Computed values

| compound | space group | method | result |
|---|---|---|---|
| Cu8Pt | I4/mmm | r²SCAN | energy above the convex hull 5 meV per atom; cohesive energy 4.17 eV per atom; total density of states (TDOS) at EF 0.28 per eV per atom; band value of the electronic specific heat coefficient 5.94 mJ/(mol K²); mass density 10.89 g/cm³; heat of formation with spin-orbit effects included -0.068 eV per atom |
| AlFeMgO4 | P4_122 | r²SCAN+U | vibrational entropy S_vib at T = 50 K 2.1 J/(mol K); vibrational entropy S_vib at T = 100 K 13.3 J/(mol K); vibrational entropy S_vib at T = 200 K 53.9 J/(mol K); vibrational entropy S_vib at T = 298 K 96.6 J/(mol K); vibrational entropy S_vib at T = 600 K 196.7 J/(mol K); vibrational entropy S_vib at T = 1000 K 280.7 J/(mol K) |
| CaCd2 | P6_3/mmc | r²SCAN | energy above the convex hull 0.0 meV per atom; cohesive energy 1.78 eV per atom; total density of states (TDOS) at EF 0.42 per eV per atom; band value of the electronic specific heat coefficient 2.97 mJ/(mol K²); mass density 5.89 g/cm³ |
| Ti2CoSi2 | P4/mbm | r²SCAN | energy above the convex hull 52 meV per atom; cohesive energy 5.41 eV per atom; total density of states (TDOS) at EF 0.33 per eV per atom; band value of the electronic specific heat coefficient 3.85 mJ/(mol K²); mass density 5.15 g/cm³ |
| Mn6TaO12 | R-3 | r²SCAN+U | energy above the convex hull 65 meV per atom; total density of states (TDOS) at EF 0.19 per eV per atom; band value of the electronic specific heat coefficient 8.6 mJ/(mol K²); mass density 5.78 g/cm³; heat of formation with spin-orbit effects included -2.143 eV per atom |
| Ag2GeSr2 | C2/c | r²SCAN | energy above the convex hull 75 meV per atom; cohesive energy 3.03 eV per atom; total density of states (TDOS) at EF 0.14 per eV per atom; band value of the electronic specific heat coefficient 1.65 mJ/(mol K²); mass density 5.97 g/cm³ |
| SrRh6GeAs3 | P-6m2 | r²SCAN | energy above the convex hull 0.0 meV per atom; cohesive energy 4.97 eV per atom; total density of states (TDOS) at EF 0.44 per eV per atom; band value of the electronic specific heat coefficient 11.4 mJ/(mol K²); mass density 9.59 g/cm³ |
| LaO6SbTi | P312 | r²SCAN | vibrational entropy S_vib at T = 50 K 14.4 J/(mol K); vibrational entropy S_vib at T = 100 K 47.7 J/(mol K); vibrational entropy S_vib at T = 200 K 117.0 J/(mol K); vibrational entropy S_vib at T = 298 K 177.3 J/(mol K); vibrational entropy S_vib at T = 600 K 311.4 J/(mol K); vibrational entropy S_vib at T = 1000 K 420.3 J/(mol K) |